Li4CrSbPo2O12 [P1] by r2SCAN shifted to the HSE06 gap → calculated absorption onset relative to the band gap 0.18 eV, lowest photon energy with direct absorption coefficient α_dir ≥ 10 μm⁻¹ 1.18 eV, absorption coefficient at 589 nm from direct transitions 16 per μm, theoretical maximum power conversion efficiency of a 0.5 μm thick solar cell from direct absorption 19.0 %